Ca4Al2Sb2Se3 (No. 164) by DFT (r2SCAN) -> unit cell volume 598.8 Å³, number of formula units Z 2
Mg3S2Se (I-4m2) by PET-OMat-S (machine-learned potential) -> unit cell volume (Z = 2) 292.0 Å³
Na2Li2SnO4 (No. 12) by DFT (PBEsol) -> unit cell volume 213.6 Å³, number of atoms in the cell 18
ScCl2Br (No. 12) by rVV10 -> unit cell volume 437.3 Å³, number of formula units Z 4
CaB2C6 (No. 191) by DFT (r2SCAN) -> unit cell volume (Z = 1) 103.2 Å³, volume per atom 11.47 Å³
Al5As4Sb (No. 160) by MACE-MPA-0+D3(BJ) (machine-learned potential) -> unit cell volume (hexagonal axes, 30 atoms) 712.5 Å³
L12 Pt3In (Pm-3m) by MS-B86bl -> unit cell volume (Z = 1) 63.62 Å³
SnGeSi2O8 (No. 1) by SevenNet-0 (machine-learned potential) -> unit cell volume (12 atoms) 212.8 Å³, volume per atom 17.73 Å³